First-principles data

Silicon on the beryllium site in MgBeSi2P4 in #82 was studied in r2SCAN with HSE06 band edges (remark: further charges may be stable), where its emission FWHM at 300 K for hole capture in charge state +1 equals 0.32 eV.
Within r2SCAN with HSE06 band edges, aluminum at the germanium position in GeAs2O4 in #14 is found to have a donor level (+1/0) above E_v of 2.22 eV and a donor level (+1/0) below E_c of 1.76 eV.